DFT results

MnCo4Al2In (space group Pmmm)
functional: HSE
remark: doubtful
cell volume: 111.6 Å³
number of formula units Z: 1